| compound | symmetry | system | functional | remark | E_f [eV/atom] | measured |
|---|---|---|---|---|---|---|
| SnCaS2 | #129 | starting from the P21/m structure | hybrid DFT (HSE06) | - | -1.30 | - |
| CdPb2SSe2 | #107 | - | DFT (LDA) | doubtful: it includes the strain energy of another functional's geometry | -0.50 | - |
| Sn2Ni2Hf | #129 | - | DFT (r2SCAN) | - | -0.14 | - |
| NaC6 | #166 | - | DFT (r2SCAN) | - | 0.01 | - |
| Rb6OBr4 | #167 | - | r2SCAN+rVV10 | - | -1.77 | - |
| Pd2TeSe2 | #11 | - | DFT (r2SCAN) | - | -0.23 | - |
| ScCd2Zn | Fm-3m | - | DFT (LDA) | - | -0.23 | - |
| Be2MgTe3 | #44 | - | r2SCAN+rVV10 | - | -0.61 | - |
| K2SiO3 | #14 | - | MACE-MPA-0 (a learned potential that was trained on PBE), at its own relaxed structure and not DFT's | - | -2.29 | K2SiO3 (phase not stated): formation enthalpy -357.1 kcal/mol (single crystal, 298 K) |
| Sr4RhBr5 | C2/m | - | r2SCAN+rVV10 | - | -1.81 | - |
| V3Te2Se | R-3m | - | r2SCAN+rVV10 | - | -0.71 | - |
| Ga4Co3 | #12 | - | DFT (r2SCAN) | - | -0.16 | - |
| Ag5In | R32 | - | PET-MAD-S 1.6 (machine-learned potential) | - | -0.02 | - |
| Au6Si2O7 | #13 | - | DFT (PBEsol) | - | -0.84 | - |
| SnAu6Ag2 | #71 | - | PET-OMAD-S (machine-learned potential) | - | -0.05 | - |
| Y4HgTe3 | Cmmm | - | r2SCAN+rVV10 | - | -1.35 | - |
| Al2Ta4CN | #164 | - | TPSS | - | -0.62 | - |
| Cr2Ga2Se5 | P-3m1 | - | BEEF-vdW | - | -0.49 | - |
| Rh5AgS8 | #216 | - | DFT (r2SCAN) | - | -0.51 | - |
| Al3ZnCo4 | #123 | - | DFT (r2SCAN) | - | -0.39 | - |
| HfPu2Tl3S6 | #12 | - | r2SCAN+rVV10 | - | -1.44 | - |
| LiPbF5 | C2/c | - | r2SCANh | - | -2.41 | - |
| GaMg2AgTe4 | #121 | - | DFT (r2SCAN) | - | -0.69 | - |
| Ti2Al | P-62m | - | DFT (PBEsol) | - | -0.25 | - |
| RbCdPdF6 | Imma | - | DFT (r2SCAN) | - | -2.19 | - |
| ZrTi2Co | Pnma | - | DFT (r2SCAN) | - | -0.12 | - |
| Mn3I7Br | #156 | - | r2SCAN+U+rVV10 | - | -0.65 | - |
| GaZn2CuTe4 | #121 | - | HSE06+D3 | - | -0.43 | - |
| Bi2Al3AgSe2 | #115 | - | PBEsol+D3(BJ) | doubtful: it includes the strain energy of another functional's geometry | -0.06 | - |
| Li3Cu3Ga2 | R3m | - | DFT (r2SCAN) | - | -0.21 | - |
| Mn3CaTl4F12 | #229 | - | r2SCAN+U | - | -2.75 | - |
| EuIBr | #62 | - | r2SCAN+rVV10 | - | -2.12 | - |